Simulation summary

Within SCAN, Ag1 B2 Li1 Si2 [P-3m1] is found to have a cell volume of 80.67 Å³ and a number of atoms in the cell of 6.

Within r2SCAN, Pt4 Si1 [P4/nmm] is found to have a conventional cell volume (10 atoms) of 153.8 Å³ and a volume per atom of 15.38 Å³.

As1 Ir1 O6 Rb1 [P312] was studied in r2SCAN, where its unit cell volume (Z = 1) equals 140.6 Å³.

Cs4 Po1 Rb4 [I4/m] was studied in r2SCAN, where its unit cell volume equals 1637 Å³ and its number of atoms in the cell equals 18.

Within HSE06, B2 O6 Pb3 [P-1] is found to have a unit cell volume of 350.2 Å³ and a number of atoms in the cell of 22.

Within rMS-RPBEl, rutile-type RuO2 is found to have a volume of the unit cell of 63.69 Å³ and a number of atoms in the cell of 6.

HoPtIn [P-62m] was studied in r2SCAN, where its volume of the unit cell equals 191.8 Å³ and its number of atoms in the cell equals 9.

Be1 C2 [P42/mnm] was studied in r2SCAN+rVV10, where its unit cell volume (Z = 2) equals 57.69 Å³.

Cu4 O1 S1 [P-43m] was studied in MACE-MPA-0 (machine-learned potential), where its unit cell volume equals 99.13 Å³ and its number of atoms in the cell equals 6.

Li2 O6 Pd1 Rh2 [C2/m] was studied in r2SCAN, where its unit-cell volume (Z = 2) equals 227.7 Å³ and its volume per atom equals 10.35 Å³.

Within PBE, Hf1 Nb2 W2 Zr1 [Imm2] is found to have a unit cell volume of 232.1 Å³, a number of formula units Z of 2 and a volume per atom of 19.34 Å³.

Cd1 Cs1 Se3 Sm1 [Cmcm] was studied in LAK, where its volume of the conventional unit cell equals 815.0 Å³ and its number of atoms in the cell equals 24.